DFT results

HISS gives gallium vanadate (I41/a, no. 88) a unit cell volume (Z = 4) of 301.4 Å³.